crystal; symmetry; theory; cell volume V (8 atoms) [Å³]; volume per atom [Å³]
orthorhombic ordered Cd0.5Hg0.25Zn0.25Se0.75S0.25; No. 25; HSE; 212.6; 26.58